Zr2MoC2N (space group P-3m1) by OFR2 -> cell volume V 70.00 Å³, number of atoms in the cell 6
HfMnRhFe (space group P-42m) by SevenNet-l3i5 (machine-learned potential) -> cell volume V (Z = 4) 235.1 Å³